DFT results

Compound & Space group & System & Functional & Remark & Mean electron mass [electron masses] \\
\hline
RhZnLiF$_6$ & #102 & - & DFT (r2SCAN) & - & 2.60 \\
LiNbO3-type MgSiO$_3$ & - & - & DFT (LDA) & - & 0.45 \\
perovskite CrTmO$_3$ & - & - & r2SCAN+U+rVV10, without spin-orbit coupling, over all directions & - & 1.38 \\
HgCd$_6$S$_6$Se & #160 & - & DFT-PBEsol & - & 0.07 \\
high-temperature CuCN & - & in the unit cell of AgCN & HSE06+D3 & doubtful: it relaxed to a cell whose proportions differ from the given one's by over 8% & 0.80 \\
Rb2AgAuCl6 & I4/mmm & - & r2SCAN+rVV10 & - & 0.35 \\
CdMgCa$_4$P$_2$As$_2$ & #8 & -0.5% equibiaxial strain in (001) & DFT-PBEsol & - & 0.36 \\
Be$_3$Zn$_2$K$_2$F$_{12}$ & #198 & - & DFT (r2SCAN) & - & 0.60 \\
BaHgSe$_2$O$_6$ & #148 & - & DFT (r2SCAN) & - & 1.30 \\
inverse spinel Mn$_2$NiO$_4$ & #74 & - & r2SCAN+U & - & 0.99 \\
Mn$_3$HgCl$_8$ & #166 & - & r2SCAN+U+rVV10 & - & 0.53 \\
SnBa$_4$Br$_{10}$ & #87 & - & GAM & - & 1.54 \\
Pm$_2$NdTl$_3$Te$_6$ & #12 & - & r2SCAN+rVV10 & - & 0.57 \\
W2STeSe2 & Cm & - & r2SCAN+rVV10 & - & 0.59 \\
AlGaSe$_3$ & #36 & - & r2SCAN+rVV10 & - & 0.42 \\
LiRbH$_2$Br$_2$Cl$_2$ & #5 & -2.4% strain applied along the [010] axis & hybrid DFT (HSE06) & - & 0.43 \\
VRhMnSe$_4$ & #1 & - & DFT (r2SCAN) & - & 0.68 \\
Ca2Sb2O5 & Pnma & - & DFT (r2SCAN) & - & 0.54 \\
In$_2$Ba$_3$O$_6$ & #139 & - & DFT (r2SCAN) & - & 0.39 \\
Ba2GaSbS5 & Pnma & - & r2SCAN+rVV10 & - & 0.60 \\
C$_{16}$H$_{11}$ClO & #1 & -1% equibiaxial strain in (001) & r2SCAN+D3(BJ)-ATM & doubtful & 6.02 \\
InSe$_2$ & #12 & - & r2SCAN+rVV10 & - & 0.19 \\
SmSeO$_3$Cl & #62 & - & DFT (r2SCAN) & - & 3.60 \\
Ga$_3$In$_2$BAs$_6$ & #25 & - & hybrid DFT (HSE06) & - & 0.07 \\